Calculated properties

Crystal; Case; Theory; Remark; Binding energy (energy cost of separating the pair) for Mg(Hf)^{-2} + F(i)^{-1} → (Mg(Hf)–F(i))^{-3} [eV]
m-HfO2; (Mg(Hf) + F(i)) complex; r2SCAN; "Mg_Hf–F_i can rearrange into a lower defect; F_i can rearrange into a lower defect"; -0.04